{"compound": "CsRbGeBr2Cl2", "space_group": "I4mm", "method": "DFT (LDA)", "volume per atom [Å3/atom]": 33.0}